* potassium orthonitrate (space group Pnma), (001) slab: r2SCAN (remark: may be polar) surface energy 0.44 J/m^2
* ordered Hf<sub>0.5</sub>Ti<sub>0.5</sub>Zn<sub>3</sub> (space group P4/mmm): r2SCAN electronic density of states N(E<sub>F</sub>) with SO coupling 0.58 per eV per atom, cohesive energy with SOC 2.65 eV/atom
* Ba2CuInO3S (space group P4/nmm), +4.5% shear strain between [110] and [001]: TPSS (remark: doubtful: the cells may differ in a second way, such as a distortion that only some of them made, so their differences needn't come from the stated change) E<sub>strained</sub> − E<sub>unstrained</sub> 4.917 meV/atom
* NbNaS<sub>2</sub> (space group P6<sub>3</sub>/mmc), mobile electrons: r2SCAN + SOC (remark: The undoped crystal's own electrons and holes change the coefficient by 10 μV/K or more up to 10¹⁹ per cm³ at 900 K, and the second set's often at heavier doping and lower temperature too. Those values hang on the gap, and on giving electrons and holes the same relaxation time. r2SCAN usually makes a gap too narrow. HSE06 gives these bands a gap of 1.12 eV) thermoelectric power at 300 K and a carrier density of 1e+18 cm⁻³ -592 uV/K, thermoelectric power at 300 K and a carrier density of 1e+19 cm⁻³ -395 uV/K, thermoelectric power at 300 K and a carrier density of 1e+20 cm⁻³ -209 uV/K
* In<sub>3</sub>Ni<sub>2</sub>Zr<sub>3</sub> (space group P-62m): r2SCAN zirconium electric field gradient (V<sub>zz</sub>) 5.90 ×10²¹ V/m², zirconium electric field gradient (EFG) asymmetry parameter 0.26, modulus of the zirconium nuclear quadrupole coupling e²Qq/h 25.1 MHz, highest zero-field quadrupole resonance frequency of the Zr nuclei 7.44 MHz, nickel electric field gradient (V<sub>zz</sub>) 1.42 ×10²¹ V/m², nickel electric field gradient (EFG) asymmetry parameter 0.00
* rock-salt MgS (space group Fm-3m): r2SCAN ε<sub>inf</sub> 4.81 [measured: electronic permittivity = 5.11 (rock-salt)]
* GaPtAgO<sub>4</sub> (space group Imma), (101) slab, terminated by a half layer of Ga over Ag, from the bulk band edges: r2SCAN valence band maximum below the vacuum level 5.53 eV
* Mn<sub>11</sub>Cu<sub>7</sub>O<sub>24</sub> (space group P1): HSE06 theoretical E<sub>g</sub> 0.69 eV
* Fm-3m Co<sub>2</sub>FeSi(110)/Fm-3m Pd(110): r2SCAN+rVV10 ideal work of separation (W<sub>sep</sub>) 4.39 J/m^2, closest atomic contact across the interface 2.39 angstrom, work function difference (Co<sub>2</sub>FeSi minus Pd) 0.119 eV
* BaO5PdPr2 (space group No. 127), T/K = 300: r2SCAN median free path of the heat carriers 7.2 nm, median speed of heat-carrying phonons 2.4 km/s, median lifetime of the phonons responsible for heat conduction 4.1 ps
* cubic perovskite barium zirconium oxide, As<sub>O</sub>, 1 in 24: r2SCAN net spin magnetization integrated over the cell 1 μ_B, highest spin magnetic moment among all atomic sites 0.423 μ_B
* Hf2WCu (space group P4/mmm): PET-OMAD-S (machine-learned potential) wavenumber of the lowest-lying optical phonon at the Brillouin zone centre (negative if imaginary) 84.38 1/cm
* UK<sub>4</sub>O<sub>5</sub> (space group P-1): r2SCAN + SOC spin splitting of the valence band 0.00 meV, valence-band spin-splitting constant 0.00 eV Å, conduction-electron spin splitting 0.00 meV, SOC-induced spin-splitting parameter α (conduction band) 0.00 eV Å
* Cu3Au-type Mn<sub>3</sub>Sb: r2SCAN rms vibrational amplitude of manganese along a single axis at T = 298 K 0.100 angstrom, rms vibrational amplitude of antimony along a single axis at T = 298 K 0.083 angstrom
* Ag<sub>2</sub>BC<sub>2</sub> (space group I4/mmm): optB88-vdW D(E) averaged from about 0.2 eV below to about 0.2 eV above E<sub>F</sub> 0.383 states/eV per atom
* P-3m1 Ti<sub>2</sub>O(0001)/P-3m1 Nd<sub>2</sub>O<sub>3</sub>(0001): r2SCAN+rVV10 closest atomic contact across the interface 2.06 angstrom, interface dipole potential step ΔV 2.28 eV
* a-P<sub>0.9</sub>Al<sub>0.1</sub>O<sub>2.4</sub>/GaN interface: r2SCAN with hybrid band edges (remark: a learned potential made the glass; this method failed a lab check: barrier for electrons) electron injection barrier 5.166 eV
* MgSrSbF (space group P4/nmm): r2SCAN C11 98.3 GPa, C12 17.7 GPa, C13 31.6 GPa, C33 60.8 GPa, C44 28.1 GPa, C66 23.7 GPa
* a-Ag<sub>0.19</sub>Ge<sub>0.3</sub>Te<sub>0.51</sub>: r2SCAN+rVV10 (remark: a learned potential made the glass; its conductivities tend to be high) k<sub>min</sub>(300 K) in the Cahill-Pohl model 0.32 W/(m K), high-temperature limit of the Cahill-Pohl minimum thermal conductivity 0.33 W/(m K), longitudinal sound speed c<sub>L</sub> 2.70 km/s, transverse sound speed c<sub>T</sub> 1.42 km/s
* Sr-terminated SrHfO<sub>3</sub>(010) (orthorhombic perovskite type)–Ir(111) interface: r2SCAN+rVV10 interface distance d<sub>int</sub> 2.36 angstrom
* SrAuIn (space group Pnma), (010) surface, 9.5 Å film: PBEsol surface energy 0.81 J/m^2
* InCrO3 (space group Pnma): HSE06 theoretical E<sub>g</sub> 3.07 eV
* Cd<sub>2</sub>SrO<sub>3</sub> (space group Immm): r2SCAN (remark: doubtful) ⟨ε<sub>∞</sub>⟩ 4.836, orientationally averaged refractive index in the long-wavelength limit 2.199
* GaB<sub>3</sub>N<sub>4</sub> (space group Imm2): rev-vdW-DF2 electron effective mass 0.58 m0
* BaAg2GeSe2S2 (space group C2): r2SCAN+rVV10 shifted to the HSE06 gap theoretical onset–gap separation (E<sub>onset</sub> − E<sub>gap</sub>) 1.25 eV, E<sub>onset</sub> (direct absorption, α = 10/μm) 3.20 eV, direct-transition absorption coefficient α(589 nm) 0.32 per μm, η<sub>max</sub> of an ideal 0.5 μm thick solar cell (direct transitions only) 9.9 %
* PuBaTlCl<sub>6</sub> (space group Cc): r2SCAN+U energy above the convex hull 59 meV/atom, theoretical density 4.94 g/cc
* C2H6N4O (space group P21/c): r2SCAN+rVV10 shifted to the HSE06 gap index of refraction at 31° to the a-axis for a wavelength of 589 nm 1.48, principal refractive index at 589 nm (axis inclined 33° to c) 1.78, refractive index n along [010] at λ = 589 nm 1.81
* CuGd<sub>2</sub>KS<sub>4</sub> (space group Cmcm): r2SCAN formation energy per atom -1.90 eV/atom
* VTeSe<sub>4</sub> (space group C2/m): r2SCAN+rVV10 magnetic moment per atom 0.19 μB/atom
* Al<sub>2</sub>AuY<sub>2</sub> (space group C2/m): r2SCAN electronic density of states N(E<sub>F</sub>) with SO coupling 0.51 per eV per atom
* GaNi<sub>4</sub>La<sub>2</sub>P<sub>3</sub> (space group P-4m2): r2SCAN absorptive part of the interband relative permittivity at 3 eV 11, absorptive part of the interband relative permittivity at 5 eV 9.7
* GaTl<sub>3</sub>K<sub>2</sub>I<sub>6</sub> (space group C2/m): r2SCAN+rVV10 K 3p orbital occupancy per atom 6.0, VBM-referenced center of mass of the occupied K 3p partial DOS -13.31 eV, Tl 6s orbital occupancy per atom 2.0, VBM-referenced center of mass of the occupied Tl 6s partial DOS -4.23 eV, Tl 6p orbital occupancy per atom 0.9, Ga 4s orbital occupancy per atom 2.0